{"formula": "Ti2ZrTaW4Si4", "sg": "Amm2", "xc": "DFT-PBEsol", "unit-cell volume [Å³]": 361.0, "number of atoms in the cell": 24, "volume per atom [Å³]": 15.04}